Crystal  Space group  Theory  Remark  Result
VO2F  Pcca, #54  r2SCAN+rVV10  -  total spin moment 0.00 μB/formula unit
tantalum nickel phosphide Ta5NiP2  Ima2, #46  DFT-r2SCAN  -  magnetic moment 0.00 μB/formula unit
chromium technetium oxide Cr2TcO6  P4_2/mnm, #136  r2SCAN+U  -  magnetic moment per formula unit 7.00 μB
cobalt iridium sulfide Co3IrS8  R-3, #148  DFT-r2SCAN  -  total magnetic moment 4.00 μB/formula unit
LiSr2Cu2 intermetallic  Cmmm, #65  DFT-r2SCAN  -  magnetic moment per formula unit 0.00 μB
CsCl-type TlCl  -  r2SCAN+rVV10  -  magnetic moment 0.00 μB/formula unit
barium hafnium rhenium oxide Ba3HfRe2O9  P-3m1, #164  DFT-r2SCAN  -  net moment 0.00 μB/formula unit
cubic Na3Sb  Fm-3m  r2SCAN+rVV10  -  net magnetic moment 0.00 μB/formula unit
Nd2SiS5  P2_1/c, #14  DFT-HSE06  4f moments left out  total magnetic moment 0.00 μB/formula unit
UPAs  P4/nmm, #129  PBEsol+SOC  other calculations of this phase find no net moment  magnetic moment 0.93 μB/formula unit
sodium strontium nitride NaSr3N  P6_3/mmc, #194  r2SCAN+rVV10  -  net moment per formula unit 0.00 μB
copper aluminum sulfide CuAlS2  P3m1, #156  r2SCAN+rVV10  -  magnetic moment per formula unit 0.00 μB
sodium zirconium sulfide Na2ZrS3  C2/m, #12  DFT-r2SCAN  -  net magnetic moment 0.00 μB per formula unit
AgCdZn2  Cmcm  DFT-r2SCAN  -  magnetic moment 0.00 μB/formula unit
chromium iron silicide Cr3FeSi4  R3, #146  DFT-PBEsol  doubtful; another spin order may be lower  net magnetic moment 2.53 μB per formula unit
ZrTa2Tc2Os intermetallic  Cmmm, #65  DFT-r2SCAN  -  total spin moment 0.00 μB/formula unit
FeNiCu2  I-4m2  HSEsol  another spin order may be lower  magnetic moment 4.07 μB/formula unit
ScNi3Be2  P6/mmm  DFT-r2SCAN  -  total magnetic moment 0.00 μB per formula unit
MnFePd3Ni3 intermetallic  Pmm2, #25  LAK  another spin order may be lower  magnetic moment 10.40 μB per formula unit
praseodymium iron aluminum silicide Pr2FeAl4Si2  I4/mmm, #139  DFT-r2SCAN  4f moments left out  total spin moment 0.00 μB per formula unit
scandium zirconium antimonide ScZr2Sb  I-4, #82  DFT-r2SCAN  the magnetic order is undecided  magnetic moment per formula unit 0.58 μB
potassium manganese cobalt fluoride K3MnCo2F9  P6_3/mmc, #194  PBE+U  another spin order may be lower  magnetic moment 10.99 μB per formula unit
iron boride FeB2  Pnma, #62  DFT-PBEsol  -  net moment m per formula unit 0.00 Bohr magnetons
samarium gold oxide Sm3AuO6  P-1, #2  r2SCANh  4f moments left out  magnetic moment 0.00 μB per formula unit
Ni2Bi intermetallic  Fd-3m, #227  optB88-vdW  another spin order may be lower  net magnetic moment 0.74 μB per formula unit
MoCo8Ni intermetallic  P3m1, #156  DFT-PBEsol  another spin order may be lower  total spin moment per formula unit 12.50 μB
magnesium manganese nitride Mg2MnN3  P-1, #2  BEEF-vdW  -  total spin moment per formula unit 0.00 μB
HgZnSe2  R3m  r2SCAN+rVV10  -  net moment m per formula unit 0.00 Bohr magnetons
barium neptunium molybdenum oxide Ba2NpMoO6  I4/m, #87  r2SCAN+U  -  magnetic moment per formula unit 0.00 μB
lithium lead osmium oxide LiPb2OsO6  P2_1/c, #14  DFT-r2SCAN  -  net magnetic moment 0.98 μB/formula unit
yttrium beryllium oxide Y2Be2O5  P-1, #2  DFT-r2SCAN  -  magnetic moment 0.00 μB per formula unit
Sr2OsRuFe2Si4  C222  DFT (LDA)  not the ground state  magnetic moment 2.58 μB per formula unit